Within r²SCAN, Zr4AsTe5 (space group C2/m) is found to have a unit-cell volume of 571.2 Å³ and a number of atoms in the cell of 20.